Calculated properties

r²SCAN predicts that a dilute B solute on Si's site in CrNiSi (Pnma) has a dissolution energy at saturation of 0.92 eV and a ΔV of -8.5 Å³ per solute atom.
r²SCAN+U and HSE06 predicts that Cs4Mn2PdF12 (I41/amd) has a frequency ω of the strongest infrared-active mode of 586 cm⁻¹, an intensity of the strongest IR band of 898 km/mol, a total IR intensity of 3897 km/mol and a largest ωLO among the polar modes of 647 cm⁻¹.
r²SCAN gives B6 V5 (Cmmm, #65) (non-spin-polarized) an enthalpy of formation of -0.89 eV atom⁻¹.
r²SCAN+rVV10 with HSE06 band edges gives In vacancy in SrIn2P2 (P63/mmc) (in the growth that favours it most) a formation energy ΔEf with the Fermi level at the center of the bandgap of 1.71 eV.
r²SCAN+rVV10 predicts that As2 Cd2 Pb1 (P-3m1, #164) has a mean atoms-in-molecules (AIM) basin volume for Cd of 21.5 Å³, a mean atoms-in-molecules (AIM) basin volume for Pb of 25.8 Å³ and a mean atoms-in-molecules (AIM) basin volume for As of 28.1 Å³.
PBEsol predicts that C1 Hf3 Mo1 N3 (Pm-3m, #221) has a density of states within about 0.2 eV of the Fermi energy of 0.460 states/eV per atom, a spin polarisation near the Fermi level of 10.60 %, an isotropic shear modulus μ (Hill approximation) of 164.4 GPa, a Hill Young's modulus EH of 413.6 GPa, a single-crystal elastic constant C11 of 586.8 GPa and a single-crystal elastic constant C12 of 133.6 GPa.
r²SCAN gives Ag1 Cs1 F6 K1 (C2, #5) an electric field gradient (EFG) Vzz at cesium nuclei of -3.39 ×10²¹ V/m², a Cs-site field-gradient asymmetry parameter of 0.73, a magnitude of CQ(Cs) of 0.281 MHz, a highest nuclear quadrupole resonance frequency of cesium of 0.057 MHz, an electric field gradient (EFG) Vzz at potassium nuclei of 2.73 ×10²¹ V/m² and a K-site field-gradient asymmetry parameter of 0.18.
r²SCAN gives Pt2 Rh3 Ru4 (C2/m, #12) a ħω_p of 5.90 eV, a Fermi-surface rms average of vF of 4.49 ×10⁵ m/s, an interconnect figure of merit ρλ of 6.93 ×10⁻¹⁶ Ω m², a smallest principal plasma frequency of 5.82 eV, a ħω_p (max) of 6.00 eV and a best-axis ρλ of 6.80 ×10⁻¹⁶ Ω m².
r²SCAN+rVV10 gives ordered Ga0.5Al0.5Bi (I-42d, #122) a real part of the dielectric function at 633 nm of 7.3 and an ε″(633 nm) of 16.
PBEsol predicts that a neutral Ga vacancy defect (Vac_Ga) in Ga1 La1 Mg1 Pd2 (I-4m2, #119) (25-atom supercell, referenced to the pure elements) has a formation energy of 1.58 eV.
r²SCAN gives Cu3 Ga3 Mg1 (R-3, #148) a ρλ product along the least favorable axis of 17.9 ×10⁻¹⁶ Ω m².
r²SCAN+U gives Cs2 O8 V3 (P4bm, #100) (remark: the magnetic order is undecided) a site magnetic moment (max.) of 0.66 Bohr magnetons, a magnetization of 0.05 T and an energetic preference for ferromagnetism over the lowest-lying alternative ordering of 0.0 meV per magnetic atom.
r²SCAN predicts that Ba1 Li1 Na1 Sn1 (F-43m, #216) has a Fermi-level DOS including spin-orbit effects of 0.08 per eV per atom.
r²SCAN predicts that RbCd2F6 (P-31m) has an electric field gradient (EFG) Vzz at rubidium nuclei of -1.00 ×10²¹ V/m², a Rb-site field-gradient asymmetry parameter of 0.00, a magnitude of CQ(Rb) of 3.23 MHz, a highest nuclear quadrupole resonance frequency of rubidium of 1.61 MHz, an electric field gradient (EFG) Vzz at cadmium nuclei of 3.26 ×10²¹ V/m² and a Cd-site field-gradient asymmetry parameter of 0.00.
r²SCAN gives As4 Hf3 Sr1 (P63/mmc, #194) an electric field gradient (EFG) Vzz at strontium nuclei of -4.53 ×10²¹ V/m², a Sr-site field-gradient asymmetry parameter of 0.00, a magnitude of CQ(Sr) of 33.4 MHz and a highest nuclear quadrupole resonance frequency of strontium of 5.57 MHz.
r²SCAN with spin–orbit coupling predicts that electrons in Ca2MgSbN (P4/mmm) (remark: The undoped crystal's own electrons and holes change the coefficient by 10 μV/K or more up to 10¹⁹ per cm³ at 300 K, up to 10¹⁹ at 600 K and up to 10²⁰ at 900 K, and the second set's often at heavier doping and lower temperature too. Those values, of which some even have their sign reversed, hang on the gap, and on giving electrons and holes the same relaxation time. r2SCAN usually makes a gap too narrow. HSE06 gives these bands a gap of 0.05 eV) has a Seebeck coefficient at 300 K and a carrier concentration of 1e+18 cm⁻³ of 2 uV/K, a Seebeck coefficient at 300 K and a carrier concentration of 1e+19 cm⁻³ of -126 uV/K and a Seebeck coefficient at 300 K and a carrier concentration of 1e+20 cm⁻³ of -41 uV/K.
r²SCAN predicts that Ag6 Al4 Sr1 (P-6m2, #187) (remark: metallic, and in good metals electrons carry most of the heat) has a K/G of 2.96, a speed of longitudinal sound waves of 4.17 km/s, a transverse sound velocity of 2.01 km/s, a vm of 2.26 km/s, a Debye temperature θD of 252 K and an amorphous limit of the lattice thermal conductivity of 0.64 W/(m·K).
r²SCAN+rVV10 predicts that Cl4 Se1 Sm2 (C2/c, #15) has a CBM effective mass of 2.40 m₀.
r²SCAN+rVV10 gives NaVO2(IO3)2·H2O (P21, #4) an elastic constant C44 of 32.5 GPa, an elastic constant C55 of 24.1 GPa, an elastic constant C66 of 26.8 GPa, an elastic constant C15 of 2.0 GPa, an elastic constant C25 of -1.8 GPa and an elastic constant C35 of -17.0 GPa.
LDA predicts that Ca2 Cs1 O5 Ta1 (Immm, #71) (remark: doubtful) has a directionally averaged hole effective mass (harmonic mean) of 1.726 m₀.
r²SCAN+rVV10 predicts that Re(0001) on top of TaN-terminated TaN(0001) (ε-TaN structure) has an interfacial work of separation of 3.50 J/m^2, a work of adhesion Wad (at most 2γ_metal) of 3.50 J/m^2, an equilibrium wetting angle θeq of 84.7 degrees and an interfacial distance of 1.93 angstrom.
r²SCAN+U predicts that F2 Mn3 O4 (P21/c, #14) has an elastic constant C44 of 89.9 GPa, an elastic constant C55 of 78.0 GPa, an elastic constant C66 of 109 GPa, an elastic constant C15 of 33.9 GPa, an elastic constant C25 of -8.3 GPa and an elastic constant C35 of 49.4 GPa.
derived from AMSET without the carriers' screening of phonons (r²SCAN's bands fitted to HSE06's, with spin-orbit coupling), and from the phonons' Boltzmann equation (r²SCAN+rVV10) predicts that Ag1 In2 P1 Se2 (I-4m2, #119) has a ZT_max (n-type, T = 600 K, κph scaled from 300 K) of 0.55.
r²SCAN with spin–orbit coupling gives Ge1 Rh1 Ru1 V1 (I-4m2, #119) a spin contribution to the magnetization of 0.11 T.